Formula & Space group & Functional & Result \\
\hline
Ho$_2$Sc$_3$Se$_2$S$_4$ & C2/m, no. 12 & revTPSS & unit cell volume (22 atoms) 461.8 Å³ \\
LiAu$_3$Ti$_2$O$_6$ & C2/m, no. 12 & r²SCAN & volume of the conventional unit cell 292.6 Å³; number of formula units Z 2; volume per atom 12.19 Å³ \\
MgZr2Ti & P4/mmm & EAM (force field) & unit cell volume (Z = 1) 84.60 Å³ \\
Nb$_5$W$_4$ & P$\bar{3}$m1, no. 164 & r²SCAN & cell volume 152.6 Å³; number of atoms in the cell 9 \\
InGaSe$_2$ & P6$_3$mc, no. 186 & PBE+D3(BJ) & unit-cell volume 214.7 Å³; number of formula units Z 2 \\
calcium zinc oxysulfide & P6$_3$mc, no. 186 & MS0 & volume of the unit cell (8 atoms) 140.4 Å³; volume per atom 17.55 Å³ \\
Co2WAl & P4/mmm & GGA-PBEsol & cell volume (4 atoms) 47.62 Å³ \\
CsRbAgBiCl$_6$ & F$\bar{4}$3m, no. 216 & TPSS & unit-cell volume (Z = 4) 1291 Å³ \\
Au$_3$Cu & P6$_3$/mmc, no. 194 & vdW-DF-cx & unit-cell volume 129.4 Å³; number of atoms in the cell 8 \\
K$_2$Na$_3$Au$_5$H$_{15}$ & Fmmm, no. 69 & r²SCAN & unit-cell volume 2532 Å³; number of atoms in the cell 200; volume per atom 12.66 Å³ \\
GeSi$_5$C$_2$ & R3m, no. 160 & PET-OMat-S (machine-learned potential) & conventional cell volume (hexagonal axes) 363.0 Å³; number of formula units Z 3 \\
InGaPAs & R3m & GGA-PBE & cell volume (hexagonal axes) 301.1 Å³; number of formula units Z 3; volume per atom 25.09 Å³ \\